| crystal | space group | case | functional | remark | result | experiment |
|---|---|---|---|---|---|---|
| Sn3AsTe2 | C2/c | - | r2SCAN+rVV10 | - | electronic DOS at the Fermi energy 0.47 per eV per atom | - |
| CsCl-type CsBr | - | - | rev-vdW-DF2 | - | polycrystalline shear modulus G 10.3 GPa; orientation-averaged Young's modulus 25.5 GPa; ν$_{iso}$ 0.242; stiffness matrix element C11 31.6 GPa; stiffness matrix element C12 8.8 GPa; stiffness matrix element C13 8.8 GPa | shear modulus = 8.81 GPa (CsCl structure, 300 K, Hill average of single-crystal constants, ultrasonic pulse), Young's modulus = 22.2 GPa (polycrystal, 300 K, Hill average computed from single-crystal elastic constants), Poisson's ratio = 0.257 (polycrystal, 300 K, Hill average computed from single-crystal elastic constants), C11 = 30.63 GPa (CsCl type, single crystal, 298 K), C12 = 7.8 GPa (300 K) |
| LaPd2Ag3 | P6/mmm | - | GGA-PBEsol | - | ΔH$_{f}$ -0.39 eV per atom | - |
| TlAc$_{2}$AgS$_{4}$ | No. 63 | - | r2SCAN+rVV10 | - | distance to the convex hull 66 meV/atom; cohesive energy per atom 4.85 eV per atom; crystal density 6.47 g/cm³; DFT+SOC formation energy -1.635 eV per atom | - |
| C14H12N2Se4 | P-1 | at 2 GPa | r2SCAN+D3(BJ) | - | hole effective mass m$_{h}$* harmonically averaged over directions 2.141 mₑ | - |
| MgTe$_{0.25}$S$_{0.75}$/InP on InP(110) | - | - | HSE06 + SOC | this method failed a lab check: barrier for electrons | conduction band offset ΔE$_{c}$ (positive if lower in the first layer) -0.794 eV | - |
| Sc$_{2}$SSe$_{2}$ | No. 160 | - | rev-vdW-DF2 | without LO-TO splitting | highest Γ-point phonon frequency 325 cm^-1 | - |
| Ba$_{2}$CuAsO | No. 11 | - | r2SCAN+rVV10 | - | bulk-to-shear modulus ratio 1.90; longitudinal wave velocity 4.04 km/s; transverse speed of sound 2.25 km/s; average sound velocity 2.50 km/s; T$_{D}$ 258 K; theoretical minimum κ$_{L}$ 0.57 W/(m K) | - |
| Sc$_{3}$Pd$_{2}$Si$_{3}$ | No. 63 | - | r²SCAN | - | resistivity × MFP, worst axis 69.9 ×10⁻¹⁶ Ω m² | - |
| Cu$_{2}$Mg$_{3}$(AsO$_{4}$)$_{3}$ | No. 15 | - | r2SCAN+U | - | highest spin moment in any atom-centred sphere 0.71 μB | - |
| orthorhombic HgO | - | - | r2SCAN+rVV10 | - | ω$_{max}$ 664 cm^-1; highest longitudinal-optic mode frequency at the Brillouin zone centre 664 cm^-1; mean phonon frequency 235 cm^-1; equivalent Debye temperature for the first phonon frequency moment 451 K; width of the widest forbidden frequency range between phonon bands 58 cm^-1; ZPVE 43.8 meV/atom | - |
| Mn$_{3}$Co$_{4}$Al | No. 139 | (114) surface | r²SCAN | - | WF 4.52 eV | - |